Computed values

Crystal  Space group  Theory  Remark  Result
nickel manganese antimonide (NiMnSb)  I-4m2, No. 119  SevenNet-l3i5 (machine-learned potential)  not the ground state  volume of the conventional unit cell 102.3 Å³; number of formula units Z 2
strontium magnesium germanide (SrMg4Ge3)  P4/mmm, No. 123  MS-PBEl  -  conventional cell volume (8 atoms) 184.7 Å³
P3SbSi4Ta2V2  I4mm, No. 107  GGA-PBEsol  -  cell volume V 353.5 Å³; number of formula units Z 2
SrNiGeN  P4/nmm  GGA-PBEsol  -  unit cell volume 127.6 Å³; number of formula units Z 2
LaCoNiGa5  Imm2  r²SCAN  -  conventional cell volume 269.0 Å³; number of formula units Z 2; volume per atom 16.81 Å³
barium calcium titanium oxide (BaCa2Ti3O9)  Cmmm, No. 65  PET-OMat-S (machine-learned potential)  -  unit-cell volume 366.2 Å³; number of atoms in the cell 30
thallium palladium fluoride (Tl2PdF4)  P4/mmm, No. 123  r²SCAN  -  cell volume V 144.1 Å³; number of atoms in the cell 7; volume per atom 20.58 Å³
samarium scandium silicide (SmScSi)  I4/mmm, No. 139  SevenNet-l3i5 (machine-learned potential)  -  unit-cell volume 285.6 Å³; number of atoms in the cell 12; volume per atom 23.80 Å³
Ni3Au2Zn3 intermetallic  P-4m2, No. 115  r²SCAN  -  unit cell volume (8 atoms) 106.0 Å³
YPt2P2  P4/nmm  GGA-PBEsol  -  volume of the conventional unit cell (Z = 2) 167.2 Å³
TiNbFe4 intermetallic  F-43m, No. 216  r²SCAN  -  cell volume 321.8 Å³; number of atoms in the cell 24; volume per atom 13.41 Å³
HgGaI  P3m1  rev-vdW-DF2  -  unit cell volume 98.50 Å³; number of formula units Z 1; volume per atom 32.83 Å³
CuPt-ordered In2AsSb  R3m  GGA-PBEsol  -  unit cell volume (hexagonal axes) 377.0 Å³; number of formula units Z 3
β-BFe  Pnma, No. 62  rVV10  -  unit-cell volume (Z = 4) 64.16 Å³; volume per atom 8.020 Å³
LiAl(CO3)2  R-3  r2SCAN+U  -  cell volume (hexagonal axes) 260.1 Å³; number of formula units Z 3
cesium sodium aluminum hydride (Cs2NaAlH6)  Fm-3m, No. 225  SevenNet-l3i5 (machine-learned potential)  -  unit-cell volume (Z = 4) 647.2 Å³
SrMg2InGa intermetallic  Fmm2, No. 42  GGA-PBEsol  -  conventional cell volume 508.6 Å³; number of atoms in the cell 20
silver vanadium titanium sulfide (Ag2V2TiS6)  C2/m, No. 12  GGA-PBEsol  -  unit cell volume 412.2 Å³; number of atoms in the cell 22
sodium nickel carbide (Na2NiC4)  C2/m, No. 12  HSE  -  unit-cell volume 199.4 Å³; number of formula units Z 2; volume per atom 14.24 Å³
Be  P63/mmc, No. 194  r2SCAN+D4  -  cell volume V (2 atoms) 15.72 Å³
cubic Rb2S  -  GGA-PBEsol  -  volume of the unit cell (12 atoms) 452.7 Å³; volume per atom 37.73 Å³
delafossite LuAgO2  R-3m  MACE-MPA-0 (machine-learned potential)  -  cell volume V (hexagonal axes) 190.3 Å³; number of atoms in the cell 12
Hf4Cr intermetallic  I4/m, No. 87  GGA-PBEsol  -  conventional cell volume 192.9 Å³; number of atoms in the cell 10
Cl4I2K2Te  I4/mmm, No. 139  DFT-LDA  -  unit-cell volume 544.2 Å³; number of formula units Z 2; volume per atom 30.23 Å³
K2SiAs2  Ibam  r2SCAN+rVV10  -  conventional cell volume 579.4 Å³; number of formula units Z 4; volume per atom 28.97 Å³
indium telluride (InTe)  R3m, No. 160  DFT-LDA  -  volume of the unit cell (hexagonal axes) 410.9 Å³; number of formula units Z 6
TiFeO3  R3c  GGA-PBE  not the ground state  unit cell volume (hexagonal axes, 30 atoms) 315.1 Å³; volume per atom 10.50 Å³
gold silver fluoride (AuAgF6)  R-3, No. 148  r2SCAN+SOC  -  cell volume V (hexagonal axes) 406.1 Å³; number of atoms in the cell 24
YPd2Be4 intermetallic  I4/mmm, No. 139  GGA-PBEsol  -  unit cell volume (Z = 2) 175.3 Å³; volume per atom 12.52 Å³
ZrAuZn2 intermetallic  Fm-3m, No. 225  r²SCAN  -  volume of the conventional unit cell 263.2 Å³; number of formula units Z 4; volume per atom 16.45 Å³
Heusler CuNi2Sn  -  SevenNet-l3i5 (machine-learned potential)  -  volume of the conventional unit cell (Z = 4) 212.8 Å³
ScTiAl4  F-43m  r²SCAN  -  volume of the conventional unit cell 407.3 Å³; number of formula units Z 4